{"formula": "rhombohedral NbS₂H", "sg": "R3m, rhombohedral", "xc": "DFT (r2SCAN)", "remark": "doubtful: it includes the strain energy of another functional's geometry", "formation energy [eV per atom]": -1.00}
{"formula": "tetragonal Ag₈Al", "sg": "I4/mmm, tetragonal", "xc": "EAM (force field)", "remark": "without LO-TO splitting", "highest zone-center phonon [cm⁻¹]": 215}
{"formula": "3R-MoSe₂", "case": "evaluated at temperature T = 600 K", "xc": "r2SCAN+rVV10", "lattice thermal conductivity (a) [W/(m K)]": 24, "lattice thermal conductivity (b) [W/(m K)]": 24, "lattice thermal conductivity (c) [W/(m K)]": 1.3}
{"formula": "CaRh2B2", "sg": "Fddd", "xc": "DFT (r2SCAN)", "plasma energy [eV]": 2.4, "root mean square Fermi speed [×10⁶ m/s]": 0.45, "states of both spins at Fermi level [per eV per atom]": 0.15, "electron phonon coupling lambda": 0.22, "transport electron phonon coupling": 0.22, "phonon energy below which half of the transport coupling lies [meV]": 24}